Computed values

We ran r2SCAN on Ti3Ta (Cmcm) and found that its energy above hull (E_hull) is 86 meV per atom, its crystal binding energy relative to isolated atoms is 5.42 eV atom⁻¹, its N(EF) is 1.10 per eV per atom, its γ_bare is 10.32 mJ/(mol K²), its crystal density is 7.71 g cm⁻³ and its formation energy per atom including spin-orbit coupling is 0.081 eV atom⁻¹. When La2CoGaSn (#123) is calculated with r2SCAN, the energy above hull (E_hull) is 162 meV per atom, the crystal binding energy relative to isolated atoms is 4.27 eV atom⁻¹, the N(EF) is 0.48 per eV per atom, the γ_bare is 5.60 mJ/(mol K²), the crystal density is 6.83 g cm⁻³ and the formation energy per atom including spin-orbit coupling is -0.530 eV atom⁻¹. We ran r²SCAN+rVV10 on La4GeBi2Se (#10) and found that its energy above hull (E_hull) is 29 meV per atom, its crystal binding energy relative to isolated atoms is 5.06 eV atom⁻¹, its N(EF) is 0.13 per eV per atom, its γ_bare is 2.40 mJ/(mol K²), its crystal density is 7.11 g cm⁻³ and its formation energy per atom including spin-orbit coupling is -1.467 eV atom⁻¹. We ran r2SCAN on Ni5SnAs (#123) and found that its energy above hull (E_hull) is 0.0 meV per atom, its crystal binding energy relative to isolated atoms is 4.39 eV atom⁻¹, its N(EF) is 0.70 per eV per atom, its γ_bare is 11.62 mJ/(mol K²), its crystal density is 9.03 g cm⁻³ and its formation energy per atom including spin-orbit coupling is -0.193 eV atom⁻¹. When MgPd3Au12 (#123) is calculated with r2SCAN, the energy above hull (E_hull) is 16 meV per atom, the crystal binding energy relative to isolated atoms is 3.61 eV atom⁻¹, the N(EF) is 0.32 per eV per atom, the γ_bare is 11.8 mJ/(mol K²), the crystal density is 16.59 g cm⁻³ and the formation energy per atom including spin-orbit coupling is -0.174 eV atom⁻¹. We ran r2SCAN on BaCu2Zn (#166) and found that its energy above hull (E_hull) is 0.0 meV per atom, its crystal binding energy relative to isolated atoms is 2.95 eV atom⁻¹, its N(EF) is 0.60 per eV per atom, its γ_bare is 5.68 mJ/(mol K²) and its crystal density is 6.14 g cm⁻³. When Ba4Mg3In (#123) is calculated with r2SCAN, the energy above hull (E_hull) is 55 meV per atom, the crystal binding energy relative to isolated atoms is 2.13 eV atom⁻¹, the N(EF) is 0.76 per eV per atom, the γ_bare is 14.40 mJ/(mol K²) and the crystal density is 3.73 g cm⁻³. We ran r2SCAN on YSc2Se4 (#63) and found that its energy above hull (E_hull) is 30 meV per atom, its crystal binding energy relative to isolated atoms is 5.19 eV atom⁻¹, its N(EF) is 0.47 per eV per atom, its γ_bare is 7.84 mJ/(mol K²) and its crystal density is 5.04 g cm⁻³. We ran r²SCAN+rVV10 on Ba4MnP4 (#137) and found that its energy above hull (E_hull) is 128 meV per atom, its crystal binding energy relative to isolated atoms is 4.04 eV atom⁻¹, its N(EF) is 0.37 per eV per atom, its γ_bare is 7.74 mJ/(mol K²) and its crystal density is 4.33 g cm⁻³. When Ta6NbPt (#38) is calculated with r2SCAN, the energy above hull (E_hull) is 65 meV per atom, the crystal binding energy relative to isolated atoms is 7.67 eV atom⁻¹, the N(EF) is 0.81 per eV per atom, the γ_bare is 15.28 mJ/(mol K²), the crystal density is 16.31 g cm⁻³ and the formation energy per atom including spin-orbit coupling is -0.199 eV atom⁻¹. When Sc2MnCuGa4 (Amm2) is calculated with r2SCAN, the energy above hull (E_hull) is 47 meV per atom, the crystal binding energy relative to isolated atoms is 3.80 eV atom⁻¹, the N(EF) is 0.56 per eV per atom, the γ_bare is 10.64 mJ/(mol K²) and the crystal density is 6.18 g cm⁻³. When TiTaSi2Sb2 (#99) is calculated with r2SCAN, the energy above hull (E_hull) is 46 meV per atom, the crystal binding energy relative to isolated atoms is 4.92 eV atom⁻¹, the N(EF) is 0.29 per eV per atom, the γ_bare is 4.02 mJ/(mol K²), the crystal density is 8.12 g cm⁻³ and the formation energy per atom including spin-orbit coupling is -0.410 eV atom⁻¹. When MgTi4Ir5 (#123) is calculated with r2SCAN, the energy above hull (E_hull) is 31 meV per atom, the crystal binding energy relative to isolated atoms is 6.49 eV atom⁻¹, the N(EF) is 0.58 per eV per atom, the γ_bare is 13.7 mJ/(mol K²), the crystal density is 13.1 g cm⁻³ and the formation energy per atom including spin-orbit coupling is -0.876 eV atom⁻¹. We ran r2SCAN on Rh4CuAl3 (#166) and found that its energy above hull (E_hull) is 0.0 meV per atom, its crystal binding energy relative to isolated atoms is 5.47 eV atom⁻¹, its N(EF) is 0.34 per eV per atom, its γ_bare is 6.40 mJ/(mol K²) and its crystal density is 8.85 g cm⁻³. When LaB2C2 (#127) is calculated with r2SCAN, the energy above hull (E_hull) is 0.0 meV per atom, the crystal binding energy relative to isolated atoms is 6.83 eV atom⁻¹, the N(EF) is 0.18 per eV per atom, the γ_bare is 2.10 mJ/(mol K²) and the crystal density is 5.27 g cm⁻³. We ran r²SCAN+rVV10 on KGdAuSe3 (Cmcm) and found that its energy above hull (E_hull) is 124 meV per atom, its crystal binding energy relative to isolated atoms is 4.11 eV atom⁻¹, its N(EF) is 0.60 per eV per atom, its γ_bare is 8.52 mJ/(mol K²), its crystal density is 6.49 g cm⁻³ and its formation energy per atom including spin-orbit coupling is -1.258 eV atom⁻¹. When Ti3AgN (#221) is calculated with r2SCAN, the energy above hull (E_hull) is 30 meV per atom, the crystal binding energy relative to isolated atoms is 5.21 eV atom⁻¹, the N(EF) is 0.49 per eV per atom, the γ_bare is 5.80 mJ/(mol K²) and the crystal density is 6.24 g cm⁻³. We ran r²SCAN+rVV10 on Ca4La2Bi3O2 (#139) and found that its energy above hull (E_hull) is 30 meV per atom, its crystal binding energy relative to isolated atoms is 4.70 eV atom⁻¹, its N(EF) is 0.28 per eV per atom, its γ_bare is 7.2 mJ/(mol K²), its crystal density is 6.20 g cm⁻³ and its formation energy per atom including spin-orbit coupling is -1.896 eV atom⁻¹. When BaAg2As2 (#123) is calculated with r2SCAN, the energy above hull (E_hull) is 58 meV per atom, the crystal binding energy relative to isolated atoms is 3.24 eV atom⁻¹, the N(EF) is 0.30 per eV per atom, the γ_bare is 3.50 mJ/(mol K²) and the crystal density is 7.01 g cm⁻³. When Cs2Sn2Sb2Te (C2/m) is calculated with r²SCAN+rVV10, the energy above hull (E_hull) is 103 meV per atom, the crystal binding energy relative to isolated atoms is 2.85 eV atom⁻¹, the N(EF) is 0.26 per eV per atom, the γ_bare is 4.27 mJ/(mol K²), the crystal density is 4.75 g cm⁻³ and the formation energy per atom including spin-orbit coupling is -0.479 eV atom⁻¹. When Ti2PtC (#166) is calculated with r2SCAN, the energy above hull (E_hull) is 90 meV per atom, the crystal binding energy relative to isolated atoms is 6.57 eV atom⁻¹, the N(EF) is 0.59 per eV per atom, the γ_bare is 5.56 mJ/(mol K²), the crystal density is 9.61 g cm⁻³ and the formation energy per atom including spin-orbit coupling is -0.901 eV atom⁻¹. When monoclinic Cr5Te8 (#12) is calculated with r²SCAN+rVV10, the energy above hull (E_hull) is 0.0 meV per atom, the crystal binding energy relative to isolated atoms is 3.42 eV atom⁻¹, the N(EF) is 0.28 per eV per atom, the γ_bare is 8.7 mJ/(mol K²), the crystal density is 6.48 g cm⁻³ and the formation energy per atom including spin-orbit coupling is -0.440 eV atom⁻¹. We ran r2SCAN on Sr8CuZn2 (P-1) and found that its energy above hull (E_hull) is 72 meV per atom, its crystal binding energy relative to isolated atoms is 1.94 eV atom⁻¹, its N(EF) is 0.81 per eV per atom, its γ_bare is 20.9 mJ/(mol K²) and its crystal density is 3.04 g cm⁻³. When Ca2Ir2Sb (#15) is calculated with r2SCAN, the energy above hull (E_hull) is 77 meV per atom, the crystal binding energy relative to isolated atoms is 4.90 eV atom⁻¹, the N(EF) is 0.41 per eV per atom, the γ_bare is 4.80 mJ/(mol K²), the crystal density is 8.83 g cm⁻³ and the formation energy per atom including spin-orbit coupling is -0.688 eV atom⁻¹.